When B2 GaNi is calculated with DFT (PBEsol), the αV/3 (300 K) is 16.77 10⁻⁶/K, the Grüneisen coefficient at a temperature of 300 K is 2.647, the Cp (300 K) is 49.84 J/(mol K) and the 298.15 K entropy is 69.56 J/(mol K). As measured, GaNi (Pm-3m) has a linear thermal expansion coefficient of 15.7 10⁻⁶/K (293 K, provisional recommended values).
When Ba2SSe in P4/mmm, #123 is calculated with DFT (PBEsol), the αV/3 (300 K) is 13.99 10⁻⁶/K, the Grüneisen coefficient at a temperature of 300 K is 1.511, the Cp (300 K) is 98.96 J/(mol K) and the 298.15 K entropy is 170.80 J/(mol K).
When F8Mg3Zn in Immm, #71 is calculated with DFT (PBEsol), the one-third of the trace of the high-frequency dielectric tensor is 2.125, the αV/3 (300 K) is 9.549 10⁻⁶/K, the Grüneisen coefficient at a temperature of 300 K is 0.958, the Cp (300 K) is 249.6 J/(mol K), the 298.15 K entropy is 245.8 J/(mol K) and the orientationally averaged refractive index in the long-wavelength limit is 1.458.
When InMo3Te3 in P63/m, #176 (element: Te) is calculated with a learned potential, harmonic, on a structure that the potential relaxed and DFT didn't, the upper-to-lower edge frequency ratio of the lowest phonon band gap (machine-learning potential, 1 if no gap) is 1.05, the zero-point vibrational energy (ZPVE) from a machine-learning interatomic potential is 26.9 meV per atom, the S_vib (298 K, MLIP) is 272.3 J/(mol K), the Te-projected average phonon frequency ⟨ω⟩ (ML potential) is 110 cm-1 and the single-axis rms vibrational amplitude of tellurium at 298 K with a machine learning interatomic potential is 0.094 Å.